1. monoclinic ZrO2, nearest-neighbor H(i)–Hf(Zr) pair: DFT-HSE06 (remark: shallow levels aren't counted) highest stable charge state 1 e, lowest stable charge state -1 e